{"compound": "BeK2Se2", "space_group": "Ibam, orthorhombic", "system": "bands: hse06, direction: fastest, kelvin: 300, field: 100, length: 50", "method": "ensemble Monte Carlo (on r2SCAN's valleys corrected by HSE06)", "mean velocity of electrons over their first 50 nm at 100 kV/cm [10⁷ cm/s]": 0.92, "electron mobility along the field by Monte Carlo [cm²/(V s)]": 110}